## La2Rh (Pnma)
DFT (r2SCAN) results
average interband contribution to Im(ε) in the 800–2500 nm range: 34

## Zr₃In intermetallic (I4/mmm, #139)
DFT (r2SCAN) results
average interband contribution to Im(ε) in the 800–2500 nm range: 41

## MgNbGe (magnesium niobium germanide) (P4/nmm, #129)
DFT (r2SCAN) results
average interband contribution to Im(ε) in the 800–2500 nm range: 10

## Ag₂ZnInS₄ (silver zinc indium sulfide) (I-4, #82)
DFT (r2SCAN) results
average interband contribution to Im(ε) in the 800–2500 nm range: 4.7